Simulation summary

Crystal; Functional; Reciprocal screening length [Å⁻¹]
spinel Ga2ZnO4; a fit to the RPA's screening (on r2SCAN's bands); 1.48